Computed values

V₃Mo₈ (C2/m) was studied in SevenNet-l3i5 (machine-learned potential), where its cell volume V equals 334.7 Å³, its number of atoms in the cell equals 22 and its volume per atom equals 15.21 Å³.
Within r²SCAN, Cu₂Hg₃P₁₀ (R3m) is found to have a unit cell volume (hexagonal axes, Z = 3) of 874.8 Å³.
Within r²SCAN, KMnRhS3 (R3m) is found to have a volume of the unit cell (hexagonal axes) of 364.3 Å³ and a number of formula units Z of 3.
Within PET-OMAD-S+D3(BJ) (machine-learned potential), Na₆AsPS₄Se₄ (P1) is found to have a cell volume V (Z = 1) of 334.8 Å³ and a volume per atom of 20.92 Å³.
Ba₄La₂Fe₃GaO₁₂F₂ (Pmma) was studied in r²SCAN+U, where its volume of the unit cell equals 679.2 Å³ and its number of atoms in the cell equals 48.
Within GGA-PBE, Co₂PtO₄ (Imma) (remark: not the ground state) is found to have a unit-cell volume of 314.1 Å³ and a number of formula units Z of 4.
Nb₃N₂ (R-3c) was studied in GGA-PBEsol, where its unit cell volume (hexagonal axes, Z = 6) equals 365.4 Å³.
Sb₂C₆AsF₉ (P1) was studied in r²SCAN+rVV10, where its unit cell volume (36 atoms) equals 481.0 Å³ and its volume per atom equals 13.36 Å³.
Within LDA, Ge₄S₂SeTe (I-4m2) is found to have a cell volume of 336.2 Å³ and a number of formula units Z of 2.
Within r²SCAN, RaGa₂ (P6/mmm) is found to have a conventional cell volume (Z = 1) of 91.68 Å³.
Within PET-OMAD-S (machine-learned potential), Ga₄P₃As (Cm) is found to have a cell volume of 331.5 Å³, a number of formula units Z of 2 and a volume per atom of 20.72 Å³.
Na₃Mn₂BiO₆ (C2) was studied in GGA-PBEsol, where its unit cell volume equals 292.6 Å³, its number of atoms in the cell equals 24 and its volume per atom equals 12.19 Å³.
Within Stillinger-Weber (force field), CdHgZnS₃ (Imm2) is found to have a unit cell volume of 277.2 Å³, a number of formula units Z of 2 and a volume per atom of 23.10 Å³.
Eu₂GeSe₄ (P2₁/m) was studied in r²SCAN+rVV10, where its unit-cell volume equals 377.2 Å³ and its number of atoms in the cell equals 14.
Within PET-OMat-S (machine-learned potential), Ge₂Ga₂Te₅ (Cm) is found to have a volume of the unit cell (18 atoms) of 526.6 Å³.
IrPtGeSi (Pmn21) was studied in GGA-PBEsol, where its cell volume equals 120.7 Å³, its number of atoms in the cell equals 8 and its volume per atom equals 15.09 Å³.
AgMnO₂ (C2/m) was studied in HSE (remark: not the ground state), where its unit cell volume equals 101.7 Å³ and its number of formula units Z equals 2.
Within GFN1-xTB (tight binding), MoW₃S₈ (Imm2) is found to have a unit cell volume of 411.8 Å³ and a number of formula units Z of 2.
L12 MnZn3 (Pm-3m) was studied in GGA-PBEsol (remark: not the ground state), where its unit-cell volume (Z = 1) equals 52.15 Å³.
Within r²SCAN, BeThN₂ (Cmcm) is found to have a volume of the unit cell of 188.6 Å³ and a number of atoms in the cell of 16.
LiCuSc2Se4 (I-42m) was studied in PET-OMat-S (machine-learned potential), where its cell volume V (Z = 2) equals 409.7 Å³ and its volume per atom equals 25.60 Å³.
La4SeO (Cm) was studied in r²SCAN, where its conventional cell volume equals 738.5 Å³ and its number of atoms in the cell equals 24.
Within B1WC, BaAgO₂ (P4/mmm) is found to have a volume of the conventional unit cell of 64.50 Å³ and a number of formula units Z of 1.
Within Stillinger-Weber (force field), Cd₅Hg₂S₆Se (R3m) is found to have a volume of the unit cell (hexagonal axes) of 1063 Å³ and a number of formula units Z of 3.